V7Ge (Pm-3) by RPA on RPBE's orbitals, for r2SCAN's lowest face -> surface energy by the RPA 2.69 J/m²
Rb2NaInCl6 (Fm-3m) by r2SCAN+rVV10 -> shear modulus 14 GPa, Young's modulus 37 GPa
Ca4AsNSe (I4mm) by r²SCAN -> bulk over shear modulus 1.45, longitudinal sound speed 5.78 km/s, transverse sound speed 3.47 km/s, mean sound speed 3.83 km/s, Debye temperature 400 K, minimum lattice thermal conductivity 0.87 W/(m K)
Sn3SiGe4 (Cm), at 2 GPa by r²SCAN -> calculated band gap 0.00 eV